Calculated properties

* Ba3SrNb2O9 in P63/mmc: r2SCAN energy spacing of the two uppermost valence bands 0.00 eV
* Mn2TiO4 (manganese orthotitanate) in P4_322, #95, (100)-oriented surface, a half layer of O termination above 2 Mn, from the bulk band edges: HSE06 surface electron affinity χ 1.93 eV